When tetragonal CaCu2SiS4 (I-42m, tetragonal) is calculated with LDA, the calculated band-gap energy is 1.66 eV. We ran r²SCAN+U on monoclinic GdNiB5O10 (P2_1/c, monoclinic) and found that its formation energy per atom is -2.74 eV per atom. We ran r²SCAN+rVV10 on triclinic C8H8BrNO (P-1, triclinic) and found that its m* of holes at 20° from the normal to (100) is 12 m₀ and its hole eff. mass (15° from [011]) is 30 m₀. We ran r²SCAN on trigonal Y3RhAg2 (P-3m1, trigonal) and found that its imaginary part of the dielectric constant due to interband transitions at 0.5 eV is 48, its imaginary part of the dielectric constant due to interband transitions at 0.75 eV is 31, its imaginary part of the dielectric constant due to interband transitions at 1 eV is 23, its imaginary part of the dielectric constant due to interband transitions at 1.25 eV is 13, its imaginary part of the dielectric constant due to interband transitions at 1.5 eV is 9.7 and its imaginary part of the dielectric constant due to interband transitions at 2 eV is 7.6. When hexagonal Ho3Co11B4 (P6/mmm, hexagonal) is calculated with r²SCAN (remark: 4f moments left out), the normalized volume derivative of the magnetic moment, (V/M)(dM/dV) is 1.28 and the modulus of hydrostatic compression is 183 GPa. We ran r²SCAN on cubic NaYNiH6 (F-43m, cubic) and found that its interband absorption onset energy is 0.38 eV, its total solar absorptance of an opaque surface is 68 %, its luminous transmittance T_lum for a 10 nm thin film is 65 % and its average interband ε₂ between 800 and 2500 nm is 7.8. We ran r²SCAN+rVV10 on orthorhombic SrCa3Te4 (Cmmm, orthorhombic) (at a temperature of 600 K) and found that its cubic anharmonic force as a percentage of the harmonic force at classical thermal displacements is 29, its 100 × τ_4ph⁻¹/τ_total⁻¹ for heat-carrying modes is 18 and its percentage contribution of tunneling to thermal conductivity is 6. We ran r²SCAN on monoclinic Ba3Mg2Ag4 (C2/m, monoclinic) and found that its imaginary part of the dielectric constant due to interband transitions at 0.5 eV is 68, its imaginary part of the dielectric constant due to interband transitions at 0.75 eV is 43, its imaginary part of the dielectric constant due to interband transitions at 1 eV is 34, its imaginary part of the dielectric constant due to interband transitions at 1.25 eV is 26, its imaginary part of the dielectric constant due to interband transitions at 1.5 eV is 17 and its imaginary part of the dielectric constant due to interband transitions at 2 eV is 9.9. When cubic Ra2MgPaO6 (Fm-3m, cubic) is calculated with HSE06, the calculated band gap in one spin channel is 5.63 eV. When SrCuO2 (Cmcm) is calculated with PBEsol+U, the strongest infrared line wavenumber is 491 cm^-1, the band strength A of the most intense IR absorption is 618 km/mol, the total IR intensity is 2074 km/mol and the highest polar LO phonon frequency is 615 cm^-1. When tetragonal Cu2CdSiSe4 (I-42m, tetragonal) is calculated with r²SCAN (remark: signs depend on the cell's orientation), the piezoelectric modulus e14 is -0.18 C/m2 and the piezoelectric modulus e36 is -0.07 C/m2. When tetragonal Cs2PdCl4 (P4/mmm, tetragonal) (at a temperature of 300 K) is calculated with r²SCAN+rVV10, the κ_lat is 0.78 W/(m K), the kL (no isotope scattering) is 0.78 W/(m K), the κL at 100 nm grain size is 0.61 W/(m K), the phonon thermal diffusivity Dph is 0.71 mm²/s, the CV per unit volume is 1.10 MJ/(m³ K) and the heat-capacity-weighted anharmonic linewidth-to-frequency ratio in percent is 6.2.